Simulation summary

When Zn$_{7}$GaAl$_{4}$ in P$\bar{3}$m1 is calculated with r2SCAN (remark: metallic, and in good metals electrons carry most of the heat), the ratio of bulk to shear moduli (K/G) is 3.18, the longitudinal speed of sound is 4.60 km/s, the transverse sound velocity is 2.16 km/s, the v$_{m}$ is 2.44 km/s, the Θ$_{D}$ is 293 K and the κ$_{L}$,min is 0.81 W/m-K.

We ran r²SCAN+rVV10 on CuIn5Se8 in C2 and found that its ratio of bulk to shear moduli (K/G) is 2.00, its longitudinal speed of sound is 3.30 km/s, its transverse sound velocity is 1.81 km/s, its v$_{m}$ is 2.02 km/s, its Θ$_{D}$ is 199 K and its κ$_{L}$,min is 0.42 W/m-K.

We ran r2SCAN on ZnAl$_{2}$(SeO$_{3}$)$_{4}$ in Pc and found that its ratio of bulk to shear moduli (K/G) is 1.87, its longitudinal speed of sound is 5.30 km/s, its transverse sound velocity is 2.96 km/s, its v$_{m}$ is 3.30 km/s, its Θ$_{D}$ is 417 K and its κ$_{L}$,min is 1.1 W/m-K.

We ran r²SCAN+rVV10 on Ba$_{2}$Hg in I4/mmm (remark: metallic, and in good metals electrons carry most of the heat) and found that its ratio of bulk to shear moduli (K/G) is 1.87, its longitudinal speed of sound is 2.26 km/s, its transverse sound velocity is 1.26 km/s, its v$_{m}$ is 1.41 km/s, its Θ$_{D}$ is 118 K and its κ$_{L}$,min is 0.21 W/m-K.

When Zr$_{4}$MnZn$_{3}$ in P4/mmm is calculated with r2SCAN (remark: metallic, and in good metals electrons carry most of the heat), the ratio of bulk to shear moduli (K/G) is 2.46, the longitudinal speed of sound is 4.75 km/s, the transverse sound velocity is 2.44 km/s, the v$_{m}$ is 2.73 km/s, the Θ$_{D}$ is 307 K and the κ$_{L}$,min is 0.77 W/m-K.

When Ca$_{2}$Pd$_{4}$Ga$_{5}$ in Fmmm is calculated with r2SCAN (remark: metallic, and in good metals electrons carry most of the heat), the ratio of bulk to shear moduli (K/G) is 2.34, the longitudinal speed of sound is 4.58 km/s, the transverse sound velocity is 2.39 km/s, the v$_{m}$ is 2.67 km/s, the Θ$_{D}$ is 301 K and the κ$_{L}$,min is 0.74 W/m-K.

When C$_{8}$H$_{24}$Cl$_{2}$N$_{2}$O in C2/c is calculated with r²SCAN+rVV10, the ratio of bulk to shear moduli (K/G) is 2.98, the longitudinal speed of sound is 4.13 km/s, the transverse sound velocity is 1.99 km/s, the v$_{m}$ is 2.23 km/s, the Θ$_{D}$ is 328 K and the κ$_{L}$,min is 1.1 W/m-K.

When rock salt EuTe is calculated with r²SCAN+rVV10, the ratio of bulk to shear moduli (K/G) is 1.42, the longitudinal speed of sound is 3.30 km/s, the transverse sound velocity is 1.99 km/s, the v$_{m}$ is 2.20 km/s, the Θ$_{D}$ is 201 K and the κ$_{L}$,min is 0.38 W/m-K. Experiment gives it a Debye temperature of 134 K (NaCl type, 298 K, diffraction, X-ray Debye-Waller factors).

We ran r2SCAN on Sc3Pd2Zn7 in R-3m (remark: metallic, and in good metals electrons carry most of the heat) and found that its ratio of bulk to shear moduli (K/G) is 2.53, its longitudinal speed of sound is 4.82 km/s, its transverse sound velocity is 2.45 km/s, its v$_{m}$ is 2.75 km/s, its Θ$_{D}$ is 323 K and its κ$_{L}$,min is 0.84 W/m-K.

When Zr$_{2}$Pd$_{2}$Cu$_{2}$InAl in P$\bar{4}$m2 is calculated with r2SCAN (remark: metallic, and in good metals electrons carry most of the heat), the ratio of bulk to shear moduli (K/G) is 3.31, the longitudinal speed of sound is 4.93 km/s, the transverse sound velocity is 2.29 km/s, the v$_{m}$ is 2.58 km/s, the Θ$_{D}$ is 302 K and the κ$_{L}$,min is 0.82 W/m-K.

When La5BiAs4 in R-3m is calculated with r²SCAN+rVV10 (remark: metallic, and in good metals electrons carry most of the heat), the ratio of bulk to shear moduli (K/G) is 1.69, the longitudinal speed of sound is 4.30 km/s, the transverse sound velocity is 2.47 km/s, the v$_{m}$ is 2.75 km/s, the Θ$_{D}$ is 261 K and the κ$_{L}$,min is 0.52 W/m-K.

When Tl$_{2}$O$_{3}$ in R$\bar{3}$c is calculated with r2SCAN, the ratio of bulk to shear moduli (K/G) is 3.59, the longitudinal speed of sound is 4.12 km/s, the transverse sound velocity is 1.86 km/s, the v$_{m}$ is 2.09 km/s, the Θ$_{D}$ is 256 K and the κ$_{L}$,min is 0.74 W/m-K.

When Fe4Rh3Pt2 in C2/m is calculated with r2SCAN (remark: metallic, and in good metals electrons carry most of the heat), the ratio of bulk to shear moduli (K/G) is 3.28, the longitudinal speed of sound is 4.96 km/s, the transverse sound velocity is 2.31 km/s, the v$_{m}$ is 2.60 km/s, the Θ$_{D}$ is 323 K and the κ$_{L}$,min is 0.93 W/m-K.

We ran r2SCAN on Mn3RhAl4 in P2/m (remark: metallic, and in good metals electrons carry most of the heat) and found that its ratio of bulk to shear moduli (K/G) is 1.66, its longitudinal speed of sound is 5.85 km/s, its transverse sound velocity is 3.38 km/s, its v$_{m}$ is 3.75 km/s, its Θ$_{D}$ is 467 K and its κ$_{L}$,min is 1.2 W/m-K.

We ran r2SCAN on Ta$_{4}$Mn$_{5}$Al in P4/mmm (remark: metallic, and in good metals electrons carry most of the heat) and found that its ratio of bulk to shear moduli (K/G) is 1.79, its longitudinal speed of sound is 5.29 km/s, its transverse sound velocity is 3.00 km/s, its v$_{m}$ is 3.33 km/s, its Θ$_{D}$ is 407 K and its κ$_{L}$,min is 1.1 W/m-K.

We ran r2SCAN on Sr$_{2}$Rh$_{4}$Ge$_{3}$Sb in P$\bar{4}$m2 (remark: metallic, and in good metals electrons carry most of the heat) and found that its ratio of bulk to shear moduli (K/G) is 2.71, its longitudinal speed of sound is 4.63 km/s, its transverse sound velocity is 2.31 km/s, its v$_{m}$ is 2.59 km/s, its Θ$_{D}$ is 286 K and its κ$_{L}$,min is 0.71 W/m-K.

We ran r2SCAN on Ti5Zn4Ga in P4/mmm (remark: metallic, and in good metals electrons carry most of the heat) and found that its ratio of bulk to shear moduli (K/G) is 1.68, its longitudinal speed of sound is 5.86 km/s, its transverse sound velocity is 3.37 km/s, its v$_{m}$ is 3.75 km/s, its Θ$_{D}$ is 448 K and its κ$_{L}$,min is 1.1 W/m-K.

When Cu$_{2}$AuSn$_{4}$ in R$\bar{3}$m is calculated with r2SCAN (remark: metallic, and in good metals electrons carry most of the heat), the ratio of bulk to shear moduli (K/G) is 2.91, the longitudinal speed of sound is 3.66 km/s, the transverse sound velocity is 1.78 km/s, the v$_{m}$ is 2.00 km/s, the Θ$_{D}$ is 215 K and the κ$_{L}$,min is 0.52 W/m-K.

We ran r²SCAN+rVV10 on CsCu$_{2}$ICl$_{2}$ in P2$_{1}$/m and found that its ratio of bulk to shear moduli (K/G) is 2.53, its longitudinal speed of sound is 2.51 km/s, its transverse sound velocity is 1.28 km/s, its v$_{m}$ is 1.43 km/s, its Θ$_{D}$ is 141 K and its κ$_{L}$,min is 0.31 W/m-K.

We ran r²SCAN+rVV10 on β-KBiS$_{2}$ and found that its ratio of bulk to shear moduli (K/G) is 1.68, its longitudinal speed of sound is 4.09 km/s, its transverse sound velocity is 2.35 km/s, its v$_{m}$ is 2.61 km/s, its Θ$_{D}$ is 260 K and its κ$_{L}$,min is 0.55 W/m-K.

We ran r2SCAN on Sc$_{2}$Ga$_{3}$ in Fdd2 (remark: metallic, and in good metals electrons carry most of the heat) and found that its ratio of bulk to shear moduli (K/G) is 1.66, its longitudinal speed of sound is 5.43 km/s, its transverse sound velocity is 3.13 km/s, its v$_{m}$ is 3.48 km/s, its Θ$_{D}$ is 393 K and its κ$_{L}$,min is 0.94 W/m-K.

When Sr3Au8 in Immm is calculated with r2SCAN (remark: metallic, and in good metals electrons carry most of the heat), the ratio of bulk to shear moduli (K/G) is 4.21, the longitudinal speed of sound is 2.72 km/s, the transverse sound velocity is 1.16 km/s, the v$_{m}$ is 1.31 km/s, the Θ$_{D}$ is 134 K and the κ$_{L}$,min is 0.33 W/m-K.

We ran r²SCAN+U on Fe(SeO$_{3}$)$_{2}$ in P2$_{1}$/c and found that its ratio of bulk to shear moduli (K/G) is 1.43, its longitudinal speed of sound is 3.75 km/s, its transverse sound velocity is 2.26 km/s, its v$_{m}$ is 2.50 km/s, its Θ$_{D}$ is 303 K and its κ$_{L}$,min is 0.76 W/m-K.

We ran r2SCAN on NiZnGe in I4/mmm (remark: metallic, and in good metals electrons carry most of the heat) and found that its ratio of bulk to shear moduli (K/G) is 2.57, its longitudinal speed of sound is 4.97 km/s, its transverse sound velocity is 2.52 km/s, its v$_{m}$ is 2.82 km/s, its Θ$_{D}$ is 343 K and its κ$_{L}$,min is 0.93 W/m-K.